DFT results

Sn2SbO6 in P4_2/mnm by r2SCAN meta-GGA -> E_above_hull 108 meV atom⁻¹, cohesive energy 4.54 eV atom⁻¹, density of states at the Fermi level 0.23 per eV per atom, bare Sommerfeld coefficient 4.95 mJ/(mol K²), mass per unit volume 6.67 g/cm^3, formation energy per atom including spin-orbit coupling -1.627 eV atom⁻¹
LiCaAlSi2 in I-4m2 by r2SCAN meta-GGA -> E_above_hull 0.0 meV atom⁻¹, cohesive energy 3.72 eV atom⁻¹, density of states at the Fermi level 0.23 per eV per atom, bare Sommerfeld coefficient 2.70 mJ/(mol K²), mass per unit volume 2.33 g/cm^3
HfMnAu6 in C2/m by r2SCAN meta-GGA -> E_above_hull 43 meV atom⁻¹, cohesive energy 4.11 eV atom⁻¹, density of states at the Fermi level 0.33 per eV per atom, bare Sommerfeld coefficient 6.24 mJ/(mol K²), mass per unit volume 16.76 g/cm^3, formation energy per atom including spin-orbit coupling -0.359 eV atom⁻¹
MgZr2Pt in P4mm by r2SCAN meta-GGA -> E_above_hull 89 meV atom⁻¹, cohesive energy 5.25 eV atom⁻¹, density of states at the Fermi level 0.47 per eV per atom, bare Sommerfeld coefficient 4.48 mJ/(mol K²), mass per unit volume 8.27 g/cm^3, formation energy per atom including spin-orbit coupling -0.543 eV atom⁻¹